Computed values

crystal  symmetry  system  method  remark  result
tetragonal Cu1 Nb1 Pt2  I4/mmm  -  DFT (r2SCAN)  -  quadrupole coupling size (Cu) 2.43 MHz; highest NQR line (Cu) 1.21 MHz
monoclinic Bi3 In2 Sr2  C2/m  -  r²SCAN+rVV10  -  mean Bader basin volume (Sr) 22.0 Å³; mean Bader basin volume (In) 29.5 Å³; mean Bader basin volume (Bi) 46.1 Å³
β-Si3N4  -  magnesium–titanium complex (Mg_Si–Ti_Si)  DFT (r2SCAN)  some electrons of Mg_Si–Ti_Si(-3) may be the host's own  transition level above valence band (-2/-3) 4.50 eV
cubic Br3 Sc1  Pm-3m  -  DFT (PBEsol)  -  lowest optical phonon at the zone centre (negative if imaginary) 44.36 cm⁻¹; mean electronic relative permittivity 4.463; long-wavelength refractive index (mean over directions) 2.112; birefringence (extraordinary less ordinary index) 0.000